Simulation summary

[r2SCAN+rVV10] HgAsP (C2, no. 5): Fermi-level DOS including spin-orbit effects = 0.23 per eV per atom
[r²SCAN] Dy3SnC (Pm-3m): Fermi-level DOS including spin-orbit effects = 0.40 per eV per atom
[r2SCAN+rVV10] AlPt2Ba2 (R-3m, no. 166): Fermi-level DOS including spin-orbit effects = 0.57 per eV per atom
[r²SCAN] SnCuIr2 (Fm-3m, no. 225): Fermi-level DOS including spin-orbit effects = 0.34 per eV per atom
[r²SCAN] Ir3Co3Mo2 (Amm2, no. 38): Fermi-level DOS including spin-orbit effects = 0.62 per eV per atom
[r2SCAN+rVV10] MgSn4As5 (P3m1): Fermi-level DOS including spin-orbit effects = 0.11 per eV per atom
[r²SCAN] PtIr2Rh (R3m, no. 160): Fermi-level DOS including spin-orbit effects = 1.15 per eV per atom, cohesive energy including spin-orbit coupling = 5.79 eV atom⁻¹
[r²SCAN] Fe2NiIr5 (I4/mmm): Fermi-level DOS including spin-orbit effects = 0.80 per eV per atom, cohesive energy including spin-orbit coupling = 5.80 eV atom⁻¹
[r²SCAN] AuAg4Sr (F-43m, no. 216): Fermi-level DOS including spin-orbit effects = 0.38 per eV per atom
[r²SCAN] ZnCuPtMg (I-4m2, no. 119): Fermi-level DOS including spin-orbit effects = 0.31 per eV per atom, cohesive energy including spin-orbit coupling = 3.50 eV atom⁻¹
[r²SCAN] Sc4AsTeSe2 (P2/m, no. 10): Fermi-level DOS including spin-orbit effects = 0.50 per eV per atom
[r²SCAN] SnAg2Mg2 (P4/mbm, no. 127): Fermi-level DOS including spin-orbit effects = 0.31 per eV per atom
[r²SCAN] La2Pd5Pt5 (Pmmm): Fermi-level DOS including spin-orbit effects = 0.72 per eV per atom
[r²SCAN] Al2Ca6Sb (Immm, no. 71): Fermi-level DOS including spin-orbit effects = 0.64 per eV per atom
[r²SCAN] Np3PaSr4N8 (R-3m, no. 166): Fermi-level DOS including spin-orbit effects = 0.32 per eV per atom
[r²SCAN] CrTa14Ti (Cmmm, no. 65): Fermi-level DOS including spin-orbit effects = 1.15 per eV per atom, cohesive energy including spin-orbit coupling = 7.04 eV atom⁻¹
[r²SCAN] SnPdSr4 (C2/c, no. 15): Fermi-level DOS including spin-orbit effects = 0.55 per eV per atom
[r²SCAN] MgHfPt6 (P4/mmm): Fermi-level DOS including spin-orbit effects = 0.69 per eV per atom, cohesive energy including spin-orbit coupling = 5.72 eV atom⁻¹
[r²SCAN] Sn3Ni4Sb (Pmm2, no. 25): Fermi-level DOS including spin-orbit effects = 0.45 per eV per atom
[r²SCAN] ZnIrCaSi2 (I-4m2, no. 119): Fermi-level DOS including spin-orbit effects = 0.46 per eV per atom, cohesive energy including spin-orbit coupling = 4.45 eV atom⁻¹
[r2SCAN+rVV10] La2SbP (R-3m, no. 166): Fermi-level DOS including spin-orbit effects = 0.10 per eV per atom
[r²SCAN] MgCuSbSe3 (P21/m, no. 11): Fermi-level DOS including spin-orbit effects = 0.19 per eV per atom
[r²SCAN] Sr2TiPd4Sb3 (P-4m2): Fermi-level DOS including spin-orbit effects = 0.51 per eV per atom
[r2SCAN+rVV10] BiGaCa2As (P21/m, no. 11): Fermi-level DOS including spin-orbit effects = 0.42 per eV per atom